trigonal GeBi3SbTe7 (space group P3m1, No. 156) by rev-vdW-DF2 → volume of the unit cell (Z = 1) 394.8 Å³
orthorhombic VMoB3 (space group Cmcm, No. 63) by MACE-MPA-0 (machine-learned potential) → volume of the unit cell (Z = 4) 177.1 Å³, volume per atom 8.855 Å³
Sc6AsS3 (space group P21/m) by r2SCAN → volume of the unit cell (20 atoms) 393.4 Å³
C14 Laves phase TiFe2 (space group P63/mmc) by PBEsol → volume of the unit cell 141.9 Å³, number of formula units Z 4
tetragonal MnPSe4 (space group I-4, No. 82) by r2SCAN → volume of the unit cell (12 atoms) 318.1 Å³
CuAu-ordered In0.5Al0.5As by HSE06 → volume of the unit cell (4 atoms) 102.0 Å³
orthorhombic RuCo3Si8 (space group Cmmm, No. 65) by PET-OMat-S (machine-learned potential) → volume of the unit cell (Z = 2) 325.8 Å³
rhombohedral HfTi3Nb2Mo2 (space group R3m, No. 160) by r2SCAN → volume of the unit cell (hexagonal axes) 415.4 Å³, number of atoms in the cell 24
GdYAc2O6 (space group P21/c) by r2SCAN → volume of the unit cell 325.4 Å³, number of formula units Z 2, volume per atom 16.27 Å³
Ag2CdSnSTe3 (space group Cm) by PBEsol → volume of the unit cell 483.9 Å³, number of formula units Z 2, volume per atom 30.24 Å³
cubic molybdenum (space group Im-3m, No. 229) by EAM (force field) → volume of the unit cell 31.26 Å³, number of atoms in the cell 2, volume per atom 15.63 Å³
trigonal Ge2SSeTe2 (space group P3m1, No. 156) by rVV10 → volume of the unit cell 308.6 Å³, number of formula units Z 2